DFT results

| Compound | Method | Remark | Result |
|---|---|---|---|
| 2D heterostructure PdS2/SnSe2 | r2SCAN+rVV10 with HSE06 band edges | this method failed a lab check: barrier for holes | E_v(SnSe2) - E_v(PdS2) -0.297 eV |
| 2D heterostructure SnSe2/MoTe2 | r2SCAN+rVV10 with HSE06 band edges | unreliable, as it has next to no gap; this method failed a lab check: barrier for holes | E_v(MoTe2) - E_v(SnSe2) 1.24 eV |
| 2D heterostructure PtSSe/HfSe2 | r2SCAN+rVV10 with HSE06 band edges | this method failed a lab check: barrier for holes | E_v(HfSe2) - E_v(PtSSe) 0.151 eV |
| 2D heterostructure SnS/PtTeS | r2SCAN+rVV10 with HSE06 band edges | unreliable, as it has next to no gap; this method failed a lab check: barrier for holes | E_v(PtTeS) - E_v(SnS) -0.686 eV |
| 2D heterostructure SnSe2/GeH | r2SCAN+rVV10 with HSE06 band edges | unreliable, as it has next to no gap; this method failed a lab check: barrier for holes | E_v(GeH) - E_v(SnSe2) 1.064 eV |
| MgI2 on arsenene | r2SCAN+rVV10 with HSE06 band edges | this method failed a lab check: barrier for holes | E_v(arsenene) - E_v(MgI2) 1.12 eV |
| Bi2Te2S on Sb2Te3 | r2SCAN+rVV10 with HSE06 band edges | this method failed a lab check: barrier for holes | E_v(Sb2Te3) - E_v(Bi2Te2S) 0.465 eV |
| WSSe on ZrS2 | r2SCAN+rVV10 with HSE06 band edges | this method failed a lab check: barrier for holes | E_v(ZrS2) - E_v(WSSe) -1.71 eV |
| 2D heterostructure GaSe/HfSe2 | r2SCAN+rVV10 with HSE06 band edges | this method failed a lab check: barrier for holes | E_v(HfSe2) - E_v(GaSe) 0.480 eV |
| 2D heterostructure GaGeTe/GaS | r2SCAN+rVV10 with HSE06 band edges | this method failed a lab check: barrier for holes | E_v(GaS) - E_v(GaGeTe) -1.516 eV |
| 2D heterostructure HfNI/MoSeS | r2SCAN+rVV10 with HSE06 band edges | this method failed a lab check: barrier for holes | E_v(MoSeS) - E_v(HfNI) -1.045 eV |
| CdBr2 on HfSSe | r2SCAN+rVV10 with HSE06 band edges | this method failed a lab check: barrier for holes | E_v(HfSSe) - E_v(CdBr2) 1.70 eV |